Calculated properties

[HSE06] Cs2KMoBr6 (space group Fm-3m): maximum local spin moment = 2.427 μ_B
[r2SCAN] Ga3 In1 N3 Sb1 (space group Cm), (001) in-plane biaxial strain of -2.4% (remark: doubtful): strain-induced change in total energy = 6.079 meV/atom
[r2SCAN+rVV10] Ba2GaSnP (space group P21/m): average phonon frequency of the Ba atoms = 79 cm^-1, average phonon frequency of the Ga atoms = 142 cm^-1, average phonon frequency of the Sn atoms = 93 cm^-1, average phonon frequency of the P atoms = 225 cm^-1
[RPA+ on r2SCAN's orbitals] zinc monoselenide, diffusion of interstitial indium, zinc-blende, 1+ charge state (remark: this method missed its lab check): energy barrier for migration in three dimensions = 0.22 eV